Computed values

formula & symmetry & system & method & remark & result \\
\hline
glassy (SiO$_2$)$_{0.63}$(Al$_2$O$_3$)$_{0.281}$(Y$_2$O$_3$)$_{0.089}$ & - & - & a learned potential & - & ρ$_{mass}$ 2.832 g/cm³; atomic number density 73.664 atoms/nm³; average cation coordination number 4.428 \\
Ag$_5$SeF$_2$ & #8 & - & r2SCAN & - & L* value 64; colour parameter a* 8; CIELAB b* 5; C* 10 \\
CeCsTeSe & #164 & - & r2SCAN+rVV10 & - & m$_e$* in the ab plane 13 m_0 \\
InGeTe & #12 & - & rVV10 & - & cell volume per atom 33 Å3/atom \\
CdK$_2$O$_2$ & #60 & oxygen interstitial (O$_{\mathrm{i}}$) & r2SCAN with HSE06 band edges & - & (0/-) level relative to the valence band maximum 2.32 eV; (0/-) level's depth below the conduction band minimum 0.41 eV; (-/2-) level relative to the valence band maximum 2.49 eV; (-/2-) level's depth below the conduction band minimum 0.24 eV \\
NbTiYO$_6$ & #14 & - & r2SCAN & - & elastic tensor component C$_{46}$ -0.9 GPa \\
hexagonal InN(11-20)/cation-ordered rock-salt Li$_3$NbO$_4$(100) interface & - & - & r2SCAN+rVV10 with HSE06 band edges & - & valence band step from Li$_3$NbO$_4$ to InN 1.94 eV; conduction band step from Li$_3$NbO$_4$ to InN -2.86 eV \\
Y4InSnC2 & P-6m2 & (11-20) surface, 8.9 Å film & vdW-DF2 & doubtful: it includes the strain energy of another functional's geometry & surface energy per unit area 1.2 J m-2 \\
CrLu$_2$SbO$_7$ & #15 & temperature: 300 & r2SCAN+U & without scattering by spins & maximum directional κ$_L$ at 300 K from the r2SCAN+U phonon Boltzmann transport equation 2.65 W m⁻¹ K⁻¹; average lattice thermal conductivity of the isotopically pure crystal at 300 K (BTE, r2SCAN+U) 2.42 W m⁻¹ K⁻¹; a-axis lattice thermal conductivity κ$_{lat}$ at 300 K (r2SCAN+U, phonon BTE) 2.30 W m⁻¹ K⁻¹; κ$_{lat}$,b (300 K, BTE, r²SCAN+U) 2.32 W m⁻¹ K⁻¹; c-axis lattice thermal conductivity at 300 K from the Boltzmann transport equation with r2SCAN+U 2.62 W m⁻¹ K⁻¹ \\
AlMn$_2$YSr$_2$O$_7$ & #46 & - & r2SCAN+U & - & E above hull 49 meV/atom; mass per unit volume 4.76 g/cm³ \\
BiZrIrO6 & P-31c & - & r2SCAN & - & ⟨q$_{Bader}$⟩(Bi) 2.09 e; ⟨q$_{Bader}$⟩(Zr) 2.66 e; ⟨q$_{Bader}$⟩(Ir) 2.00 e; ⟨q$_{Bader}$⟩(O) -1.13 e \\
Ni$_2$CoMnB$_4$ & #6 & - & PET-OMat-S (machine-learned potential) & - & cell volume per atom 8 Å3/atom \\
CoGeF6 & R-3 & - & r2SCAN+U and HSE06 & - & electronic part of the relative permittivity (ε$_{el}$) 2.19; ionic contribution to the dielectric constant 3.03; index of refraction 1.48; birefringence δ 0.008; optical reflectivity at photon energies below E$_g$ 0.038; α$_{el}$ 6.45 Å³ per formula unit \\
CoCaP$_2$O$_7$ & #2 & - & r2SCAN+U & - & net magnetization 0.0 μB/atom \\
AlZr$_2$Sb$_2$ & #1 & - & r2SCAN+rVV10 & the magnetic order is undecided & maximum on-site magnetic moment 0.08 μB; magnetisation μ$_{0M}$ 0.00 T; magnitude of the spin polarisation P at the Fermi energy 2 % \\
glassy Ga$_{15}$Ge$_{41}$Te$_{22}$Se$_{22}$ & - & - & r2SCAN & a learned potential made the glass & static dielectric constant 22.373 \\
film of orthorhombic CaAg(010) on tetragonal HfO$_2$(100) & - & - & r2SCAN+rVV10 & this method failed a lab check: work of separation & ideal work of separation 1.83 J m-2 \\
Cu(IO3)2 & P21/m & - & r2SCAN+rVV10 and HSE06 & - & ε(0) 11 \\
Al2CS & P-4m2 & - & PBEsol & - & single-crystal elastic constant C13 82.44 GPa; single-crystal elastic constant C33 188.6 GPa; single-crystal elastic constant C44 82.59 GPa; Poisson's ratio (Voigt–Reuss–Hill average) 0.262; longitudinal sound velocity v$_l$ (polycrystalline) 8.781 km s⁻¹; transverse sound velocity v$_t$ of the polycrystalline aggregate 4.984 km s⁻¹ \\
NbAc$_2$LiO$_6$ & #14 & - & r2SCAN & - & Ac 6d PDOS per atom integrated over occupied states 1.1; VBM-referenced center of mass of the occupied Ac 6d partial DOS -2.25 eV; Ac 5f PDOS per atom integrated over occupied states 0.4; VBM-referenced center of mass of the occupied Ac 5f partial DOS -1.66 eV; Nb 4d PDOS per atom integrated over occupied states 2.5; VBM-referenced center of mass of the occupied Nb 4d partial DOS -3.18 eV \\
AlNiRu & #63 & - & MACE-MPA-0 (machine-learned potential) & - & ΔE$_f$ -0.3 eV atom⁻¹ \\
Cr$_2$Cs$_3$Br$_9$ & #194 & - & r2SCAN+U+rVV10 & - & largest sphere-integrated spin magnetic moment 2.87 μB; relative energy of the lowest-lying non-altermagnetic spin structure (lowest altermagnet taken as zero) -3.6 meV per magnetic atom \\
La$_4$SbAs$_2$Se & #10 & - & r2SCAN+rVV10 & - & ε$_2$^inter(0.5 eV) 1.2; ε$_2$^inter(0.75 eV) 0.52; ε$_2$^inter(1 eV) 0.44; ε$_2$^inter(1.25 eV) 1.0; ε$_2$^inter(1.5 eV) 2.7; ε$_2$^inter(2 eV) 6.6 \\
LiSrYS3 & C2/m & - & r2SCAN & - & avg. Bader vol. (Li) 3.9 Å3; avg. Bader vol. (Sr) 18.8 Å3; avg. Bader vol. (Y) 14.2 Å3; avg. Bader vol. (S) 32.9 Å3 \\
Cs2SrInSb2 & Ibam & - & r2SCAN+rVV10 & - & N(E$_F$) with SOC 0.28 per eV per atom \\
Co$_2$AgK$_3$F$_9$ & #12 & - & r2SCAN+U & - & E above hull 16 meV/atom; mass per unit volume 3.97 g/cm³ \\
In$_3$Pt$_2$IrMg$_3$ & #189 & - & r2SCAN & metallic, and in good metals electrons carry most of the heat & Pugh's ratio B/G 3.33; v$_l$ 3.27 km s⁻¹; shear wave velocity 1.51 km s⁻¹; Debye velocity 1.71 km s⁻¹; Debye temperature θ$_D$ 192 K; glass limit of κ$_{lat}$ 0.50 W m⁻¹ K⁻¹ \\
Ca$_{10}$V$_3$O$_{24}$P$_3$F$_2$ & #174 & - & r2SCAN & - & electric field gradient V$_{zz}$ at V -2.35 ×10²¹ V/m²; EFG asymmetry parameter η at the V site 0.59; size of the V NMR quadrupolar coupling C$_Q$ 2.96 MHz; maximum vanadium nuclear quadrupole resonance (NQR) frequency 0.611 MHz; electric field gradient V$_{zz}$ at P -0.77 ×10²¹ V/m²; EFG asymmetry parameter η at the P site 0.47 \\
Pd2Te2Se & P21/m & - & r2SCAN & - & ⟨q$_{Bader}$⟩(Pd) -0.02 e; ⟨q$_{Bader}$⟩(Te) 0.19 e; ⟨q$_{Bader}$⟩(Se) -0.35 e \\
MgCaS$_2$ & #63 & - & r2SCAN & - & energy separation between the two highest valence bands 0.05 eV \\
InBiS$_3$ & #11 & - & derived from AMSET without the carriers' screening of phonons (r2SCAN's bands fitted to HSE06's, with spin-orbit coupling), and from the phonons' Boltzmann equation (r2SCAN+rVV10) & - & ZT_max (p-type, T = 600 K, κ$_{ph}$ scaled from 300 K) 0.56 \\
glassy Zr$_{18.18}$Al$_{18.18}$O$_{63.64}$ (at.%) & - & chlorine-for-oxygen substitution (ClO) & HSE06 & this method failed its lab check; a learned potential made the glass; the carrier often lies away from the defect & standard deviation over sites of the +1/0 transition level above the valence band edge 0.33 eV; standard deviation over sites of the 0/-1 transition level above the valence band edge 0.18 eV; standard deviation over sites of the +1/-1 transition level above the valence band edge 0.17 eV \\